Simulation summary

| crystal | symmetry | method | remark | result |
|---|---|---|---|---|
| monoclinic Hf5Se4Te4 | No. 12 | MACE-MPA-0 (machine-learned potential) | - | unit-cell volume (26 atoms) 681.3 Å³ |
| rocksalt tin monosulfide | - | optB86b-vdW | - | unit-cell volume (8 atoms) 195.7 Å³; volume per atom 24.46 Å³ |
| tetragonal LiFe2P2 (lithium iron phosphide) | No. 115 | DFT (r2SCAN) | - | unit-cell volume 86.65 Å³; number of formula units Z 1 |
| monoclinic Co-Cu compound Co2Cu | No. 10 | PET-OMat-S (machine-learned potential) | - | unit-cell volume 67.19 Å³; number of formula units Z 2 |
| BaPdAl2O5 | C2 | DFT (r2SCAN) | - | unit-cell volume (144 atoms) 2088 Å³ |
| C12H18F12FeN6Sb2 | R-3 | r2SCAN+rVV10 | - | unit-cell volume (hexagonal axes, 153 atoms) 1749 Å³ |
| Sc3Fe2Si3 | Cmcm | DFT (r2SCAN) | - | unit-cell volume (32 atoms) 512.3 Å³ |
| K2NiF4-type calcium orthogermanate | - | r2SCAN+rVV10 | - | unit-cell volume (Z = 2) 161.6 Å³ |
| orthorhombic Se8SiSn3 | No. 21 | MACE-MPA-0 (machine-learned potential) | - | unit-cell volume 653.6 Å³; number of formula units Z 2 |
| tetragonal BaNNdO | No. 129 | DFT (r2SCAN) | - | unit-cell volume 162.5 Å³; number of formula units Z 2 |
| tetragonal CaPbTe2 (calcium lead telluride) | No. 123 | DFT-PBEsol | - | unit-cell volume 130.2 Å³; number of formula units Z 1 |
| Sb2I2F11 | C2 | r2SCAN+D3(BJ) | doubtful | unit-cell volume (30 atoms) 516.1 Å³ |
| Ni6MnO8 | R-3m | DFT-PBE | - | unit-cell volume (hexagonal axes) 432.3 Å³; number of formula units Z 3; volume per atom 9.608 Å³ |
| Li7SbO6 | R3 | RPBE | - | unit-cell volume (hexagonal axes) 428.7 Å³; number of atoms in the cell 42 |
| monoclinic Ti3SnO8 (titanium tin oxide) | No. 12 | hybrid DFT (HSE06) | - | unit-cell volume (24 atoms) 308.6 Å³ |
| orthorhombic Pt4Pd2Ge3 (platinum palladium germanide) | No. 38 | PET-OMat-S (machine-learned potential) | - | unit-cell volume (18 atoms) 281.9 Å³ |
| rhombohedral Li-Mg-Pd-Bi compound Li3MgPd4Bi2 | No. 160 | DFT (r2SCAN) | - | unit-cell volume (hexagonal axes, Z = 3) 516.0 Å³; volume per atom 17.20 Å³ |
| monoclinic Na2ZrSe3 (sodium zirconium selenide) | No. 12 | DFT-PBEsol | - | unit-cell volume 562.1 Å³; number of formula units Z 4 |
| Yb3Ag2HgGe3 | Amm2 | DFT (r2SCAN) | - | unit-cell volume 379.6 Å³; number of atoms in the cell 18; volume per atom 21.09 Å³ |
| monoclinic Cs2PbHfSe4 (cesium lead hafnium selenide) | No. 10 | DFT-PBEsol | - | unit-cell volume 249.1 Å³; number of atoms in the cell 8 |
| half-Heusler RhSbTi | No. 216 | PET-MAD-S 1.6 (machine-learned potential) | - | unit-cell volume (Z = 4) 226.9 Å³ |
| tetragonal F2I4Na3Sc | No. 139 | DFT-PBE | - | unit-cell volume 894.8 Å³; number of atoms in the cell 20; volume per atom 44.74 Å³ |
| tetragonal MgO2SV | No. 123 | DFT-PBE | - | unit-cell volume (5 atoms) 69.02 Å³ |
| Ca3Ni8Ag | R-3m | DFT (r2SCAN) | - | unit-cell volume (hexagonal axes) 538.9 Å³; number of formula units Z 3; volume per atom 14.97 Å³ |